Simulation summary

WTiO4 [Pmn21] / DFT (r2SCAN) / cell volume (Z = 2): 129.5 Å³
cubic perovskite PbSnO3 [Pm-3m] / DFT-LDA / cell volume: 66.00 Å³ / number of atoms in the cell: 5
FeZnO2 [P-6m2] / DFT-LDA (remark: not the ground state) / cell volume (Z = 1): 43.62 Å³
InGaBP3 [P6_3mc] / PET-OMAD-S (machine-learned potential) / volume of the unit cell (Z = 2): 223.7 Å³
CaLaO2 [Fd-3m] / DFT (r2SCAN) / volume of the unit cell (64 atoms): 988.2 Å³
OsSe2 [C2/m] / r2SCAN+rVV10 / volume of the conventional unit cell: 251.9 Å³ / number of formula units Z: 4 / volume per atom: 20.99 Å³
Rb3ZnF7 [P4/mbm] / DFT (r2SCAN) / volume of the conventional unit cell (22 atoms): 377.5 Å³ / volume per atom: 17.16 Å³
Sc2GeS [P3m1] / OFR2 / unit cell volume: 153.1 Å³ / number of formula units Z: 2
Ba3TaNbTiO9 [P3m1] / SG4 / volume of the conventional unit cell (Z = 1): 198.1 Å³
La2PtGa3 [Imm2] / PET-OMAD-S (machine-learned potential) / volume of the unit cell: 272.7 Å³ / number of formula units Z: 2
ScZrNb2N4 [R-3m] / DFT (PBEsol) / cell volume V (hexagonal axes): 261.6 Å³ / number of atoms in the cell: 24
WMo5 [C2/m] / HSE12s / unit cell volume (Z = 2): 184.8 Å³
Rb2Ag2ThO4 [C2/m] / DFT (PBEsol) / unit cell volume: 344.2 Å³ / number of atoms in the cell: 18
MoI2 [Cmce] / BLYP (remark: it relaxed far from the starting structure) / unit-cell volume (Z = 24): 3412 Å³
SrZn2N2 [P6_3/mmc] / hybrid DFT (HSE06) / cell volume V (Z = 2): 134.1 Å³ / volume per atom: 13.41 Å³
TiV3Rh4 [I4/mmm] / DFT (r2SCAN) / volume of the unit cell: 220.3 Å³ / number of formula units Z: 2 / volume per atom: 13.77 Å³
CaUIr2Ge6 [P4mm] / DFT (PBE) / unit-cell volume: 196.1 Å³ / number of formula units Z: 1
WSbI [P-6m2] / rev-vdW-DF2 / volume of the unit cell: 145.1 Å³ / number of formula units Z: 2
TaMoSe4 [P-6m2] / rev-vdW-DF2 / unit cell volume: 127.9 Å³ / number of formula units Z: 1
Sn3P4 [P63/m] / PET-MAD-S 1.6 (machine-learned potential) / unit cell volume: 415.5 Å³ / number of atoms in the cell: 14
arsenopyrite-type RuSbS / DFT (r2SCAN) / conventional cell volume (Z = 4): 222.0 Å³
MgCdZnSe3 [Imm2] / hybrid DFT (HSE06) / volume of the conventional unit cell: 313.2 Å³ / number of formula units Z: 2
MgVAsO2F8 [Cm] / rVV10 / unit cell volume: 372.4 Å³ / number of formula units Z: 2
ZnGeSbAs [I2_12_12_1] / DFT (r2SCAN) / conventional cell volume (16 atoms): 404.7 Å³